Formula & Method & Remark & Result \\
\hline
monolayer α-In2Se3 (tetrahedral In down) on Bi(0001) & r2SCAN+rVV10 & - & unrelaxed work of separation 0.247 J/m²; spacing 3.374 Å; work function of the contact 4.173 eV; change of vacuum level on adding the sheet 1.517 eV \\
Ti$_3$C$_2$Cl$_2$/single-layer MoSe$_2$ junction & r2SCAN+rVV10 & - & unrelaxed work of separation 0.271 J/m²; spacing 3.447 Å; work function of the contact 4.531 eV; change of vacuum level on adding the sheet 0.100 eV \\
Cd(0001)/single-layer phosphorene junction & r2SCAN+rVV10 & - & unrelaxed work of separation 0.549 J/m²; spacing 3.165 Å; work function of the contact 3.915 eV; change of vacuum level on adding the sheet 0.450 eV \\
Td-WTe$_2$/single-layer WSSe (S side down) junction & r2SCAN+rVV10 & - & unrelaxed work of separation 0.272 J/m²; spacing 3.416 Å; work function of the contact 4.488 eV; change of vacuum level on adding the sheet -0.588 eV \\
ZrTe$_2$/single-layer GeS junction & r2SCAN+rVV10 & - & unrelaxed work of separation 0.285 J/m²; spacing 3.357 Å; work function of the contact 5.010 eV; change of vacuum level on adding the sheet -0.038 eV \\
Mo(111)/single-layer InSe junction & r2SCAN+rVV10 & the sheet didn't stay whole & unrelaxed work of separation 4.279 J/m²; spacing 1.285 Å; work function of the contact 4.117 eV; change of vacuum level on adding the sheet 1.097 eV \\
monolayer MoS2 on Os(0001) & r2SCAN+rVV10 & - & unrelaxed work of separation 1.627 J/m²; spacing 2.321 Å; work function of the contact 5.451 eV; change of vacuum level on adding the sheet -0.635 eV \\
Ru(11-20)/single-layer TiS$_3$ junction & r2SCAN+rVV10 & the sheet didn't stay whole & unrelaxed work of separation 5.089 J/m²; spacing 1.684 Å; work function of the contact 4.464 eV; change of vacuum level on adding the sheet 0.413 eV \\
CoSi$_2$(111)/single-layer HfSe$_2$ junction & r2SCAN+rVV10 & - & unrelaxed work of separation 0.526 J/m²; spacing 2.66 Å; work function of the contact 5.18 eV; change of vacuum level on adding the sheet -0.320 eV \\
Ir(111)/single-layer WSe$_2$ junction & r2SCAN+rVV10 & - & unrelaxed work of separation 1.030 J/m²; spacing 2.53 Å; work function of the contact 5.610 eV; change of vacuum level on adding the sheet -1.159 eV \\
HfSiS/single-layer SnS junction & r2SCAN+rVV10 & - & unrelaxed work of separation 0.329 J/m²; spacing 3.15 Å; work function of the contact 4.76 eV; change of vacuum level on adding the sheet -0.148 eV \\
TiN(100)/single-layer WSe$_2$ junction & r2SCAN+rVV10 & - & unrelaxed work of separation 0.749 J/m²; spacing 2.94 Å; work function of the contact 2.81 eV; change of vacuum level on adding the sheet 0.891 eV \\
Pd(110)/single-layer GaSe junction & r2SCAN+rVV10 & - & unrelaxed work of separation 1.262 J/m²; spacing 2.166 Å; work function of the contact 4.850 eV; change of vacuum level on adding the sheet -0.337 eV \\
Ti$_2$CCl$_2$/single-layer GaSe junction & r2SCAN+rVV10 & - & unrelaxed work of separation 0.223 J/m²; spacing 3.491 Å; work function of the contact 4.629 eV; change of vacuum level on adding the sheet 0.047 eV \\
Bi(01-12)/single-layer PtTe$_2$ junction & r2SCAN+rVV10 & - & unrelaxed work of separation 0.399 J/m²; work function of the contact 4.154 eV \\
ZrSiTe/single-layer WSi$_2$N$_4$ junction & r2SCAN+rVV10 & - & unrelaxed work of separation 0.283 J/m²; spacing 3.559 Å; work function of the contact 4.864 eV; change of vacuum level on adding the sheet -0.139 eV \\